triclinic BiCuMo₂O₈ (space group P1, no. 1) by r2SCAN (remark: signs depend on the cell's orientation) => nonlinear optical coefficient d11 -45.8 pm/V, nonlinear optical coefficient d16 38.8 pm/V, nonlinear optical coefficient d31 15.2 pm/V, nonlinear optical coefficient d12 15.1 pm/V, nonlinear optical coefficient d22 -11.2 pm/V, nonlinear optical coefficient d32 -8.45 pm/V
triclinic GaPSe₂S₂ (space group P1, no. 1) by r2SCAN (remark: signs depend on the cell's orientation) => nonlinear optical coefficient d23 -3.47 pm/V, nonlinear optical coefficient d22 2.82 pm/V, nonlinear optical coefficient d33 -2.66 pm/V, nonlinear optical coefficient d12 0.36 pm/V